First-principles data

Within MS0, Nb3Mo2WB6 (C2) is found to have a cell volume (Z = 2) of 257.8 Å³ and a volume per atom of 10.74 Å³.
Within r2SCAN+rVV10, Sr2SiS4 (P2_1) is found to have a cell volume (Z = 2) of 338.1 Å³.
Within LDA, InAlO3 (R32) is found to have a cell volume (hexagonal axes) of 310.0 Å³, a number of atoms in the cell of 30 and a volume per atom of 10.33 Å³.
Within r²SCAN, rhombohedral KNbO3 is found to have a cell volume (hexagonal axes, Z = 3) of 195.2 Å³.
AlGaN2 (P3m1) was studied in MACE-MPA-0 (machine-learned potential), where its cell volume equals 44.81 Å³ and its number of formula units Z equals 1.
Y3Rh2PtIn3 (P-62m) was studied in r²SCAN, where its cell volume equals 192.2 Å³, its number of atoms in the cell equals 9 and its volume per atom equals 21.36 Å³.
TaMoC (C2/m) was studied in r²SCAN, where its cell volume equals 157.8 Å³, its number of atoms in the cell equals 12 and its volume per atom equals 13.15 Å³.
Ba2ZrTiO6 (Fm-3m) was studied in LDA, where its cell volume equals 527.3 Å³ and its number of formula units Z equals 4.
Au2PbP2 (Cmcm) was studied in GGA-PBE, where its cell volume (Z = 4) equals 433.4 Å³ and its volume per atom equals 21.67 Å³.
Sr4ZnAu (P4/mmm) was studied in rev-vdW-DF2, where its cell volume equals 224.7 Å³ and its number of formula units Z equals 1.
Within r2SCAN+U, BaNiPuO6 (C2/c) is found to have a cell volume of 556.2 Å³ and a number of formula units Z of 4.
Within r²SCAN, Y4NiCu3 (P4/mmm) is found to have a cell volume of 162.7 Å³ and a number of formula units Z of 1.